First-principles data

tetragonal zirconium dioxide, (100) facet, 3.6 Å film | HSE06@PBE | calculated VBM–CBM gap 5.42 eV; vs measured: bulk ZrO2 (tetragonal, P42/nmc): band gap = 5.8 eV
ScZrCo4Si4 (P4/mmm) | r²SCAN | calculated VBM–CBM gap 0.00 eV